First-principles data

With r2SCAN meta-GGA, we obtain for Ag5AsO6 (C2/m) an interband ε2 (3 eV) of 2.6 and an interband ε2 (5 eV) of 2.8.

With r2SCAN with spin–orbit coupling, we obtain for electrons in Pb5ZrTi4O15 (Cmm2) a highest power factor over relaxation time (300 K) of 11 ×10¹⁰ W/(m K² s), a highest power factor over relaxation time (600 K) of 17 ×10¹⁰ W/(m K² s) and a highest power factor over relaxation time (900 K) of 21 ×10¹⁰ W/(m K² s).

With r2SCAN+rVV10, we obtain for Pm-3m LaPb3(110) on P4/nmm LaCuOSe(100) (remark: this method failed a lab check: work of separation) a work of separation of 0.93 J/m².

Calculations on Sr2MnZnO2Se2 (Cm) (in the unit cell of Sr2MnZnO2S2) with r2SCANh yield a largest spin moment on one atom of 3.940 μB.

With Boltzmann equation in r2SCAN+U, we obtain for SrV2O5 (Pmmn) (remark: without scattering by spins) a ratio of the best direction's lattice thermal conductivity to the worst's at 300 K by the Boltzmann equation in r2SCAN+U of 2.19, a lattice thermal conductivity in its worst direction at 300 K by the Boltzmann equation in r2SCAN+U of 4.57 W/(m K) and a mean lattice thermal conductivity in r2SCAN+U at 300 K of 7.20 W/(m K).

With r2SCAN meta-GGA, we obtain for Sc3InGa2 (P4/mmm) a mean Bader charge (Sc) of 1.31 e, a mean Bader charge (In) of -1.14 e and a mean Bader charge (Ga) of -1.40 e.

Calculations on Ni5PdAl6 (Cmmm) with r2SCAN meta-GGA yield a states at the Fermi level per eV per atom of its element (Ni 3d) of 0.46, a states at the Fermi level per eV per atom of its element (Pd 4d) of 0.18 and a states at the Fermi level per eV per atom of its element (Al 3p) of 0.24.

Calculations on P6/mmm NbB2(10-11) on F-43m InSb(110) with r2SCAN+rVV10 yield a shortest distance across of 2.33 Å and an interface dipole of 0.212 eV.

With r2SCAN with HSE06 band edges, we obtain for v(Nb) in R-Nb2O5 a zero phonon line (electron capture at charge 0) of 2.18 eV.

With r2SCAN meta-GGA, we obtain for Fe2WAl (P4/mmm) a largest spin moment within a sphere of 2.48 μB and a best other order less best altermagnet of -122 meV per magnetic atom.

With HSE06 hybrid DFT, we obtain for S(O) in α-PbO2-type SnO2 (Pbcn) (remark: further charges may be stable) a transition level above valence band (+4/+2) of 1.37 eV, a transition level below conduction band (+4/+2) of 1.76 eV, a transition level above valence band (+2/0) of 1.96 eV and a transition level below conduction band (+2/0) of 1.17 eV.

Calculations on Rb2NiBi2 (Cmcm) with DFT (PBEsol) yield a formation energy of -0.21 eV per atom.

Calculations on neutral v(Ga) in LaPd2Ga2 (P4/nmm) (2c site (0.25, 0.25, 0.88), under Ga-rich conditions) with r2SCAN meta-GGA yield a unrelaxed formation energy of 2.12 eV and a change of net moment of 0.0 μB.

Calculations on Cs2LiAsO4 (Cmc21) (at 300 K) with r2SCAN meta-GGA yield a median free path (heat carriers) of 11 nm, a median speed (heat carriers) of 1.6 km/s and a median lifetime (heat carriers) of 6.1 ps.

With r2SCAN+rVV10 with HSE06 band edges, we obtain for hexagonal ZnO(11-20) grown on monoclinic ScAl3N4(010) [wurtzite (11-20)] a valence offset (film less substrate) of -0.34 eV and a conduction offset (film less substrate) of -2.86 eV.

With r2SCAN meta-GGA, we obtain for CaFe3Al9 (C2/m) an elastic constant (C46) of -5.8 GPa.

Calculations on LuBi2O4I (P4/mmm) with r2SCAN meta-GGA yield a bulk over shear modulus of 1.75, a longitudinal sound speed of 3.85 km/s, a transverse sound speed of 2.19 km/s, a mean sound speed of 2.43 km/s, a Debye temperature of 276 K and a minimum lattice thermal conductivity of 0.66 W/(m K).

With r2SCAN with HSE06 band edges, we obtain for interstitial H in Ba2SrTeO6 (R-3) a zero phonon line (hole capture at charge -1) of 3.64 eV, a relaxation energy (hole capture at charge -1) of 1.23 eV, a mean phonon energy (hole capture at charge -1) of 65 meV, a lower bound on the Huang Rhys factor (hole capture at charge -1) of 19.0 and an emission peak if radiative (hole capture at charge -1) of 2.41 eV.

With r2SCAN+rVV10 shifted to the HSE06 gap, we obtain for Ba2TeS4 (P21/m) a refractive index at 589 nm (at 33° from a) of 2.56, a refractive index at 589 nm (along b) of 2.69 and a refractive index at 589 nm (at 52° from c) of 3.27.

Calculations on KIrCl4 (C2/c) with r2SCAN+rVV10 yield an electron mass (along b) of 3.1 m_e, an electron mass (at 7° from a) of 3.6 m_e and an electron mass (at 7° from the normal to the ab plane) of 8.4 m_e.

With DFT (PBEsol), we obtain for a slab model of the (11-20) surface of Zr2WVC4 (approx. thickness 8 Å, Hf instead of the outermost Zr) a density of states within about 0.2 eV of the Fermi level of 0.402 states/eV per atom.

With r2SCAN meta-GGA, we obtain for Y2Cr3O12 (Pba2) a nearest neighbours (Cr–O) of 1.62 Å and a nearest neighbours (Y–O) of 2.23 Å.

With r2SCAN meta-GGA, we obtain for ordered Ga0.25Al0.75As (P-43m) a lowest optical phonon at the zone centre (negative if imaginary) of 88.93 cm⁻¹, a mean lattice thermal conductivity at 300 K of 49.16 W/(m K) and a mean lattice thermal conductivity at 300 K with a single isotope of each element of 49.96 W/(m K).

Calculations on NiGeO3 (R-3) with Boltzmann equation in the hybrid HSE06 yield a share of the lattice thermal conductivity that is tunnelling between modes at 300 K by the Boltzmann equation in HSE06 of 1.86 % and a mean width of the phonons, as a share of their frequency, in HSE06 at 300 K of 1.3 %.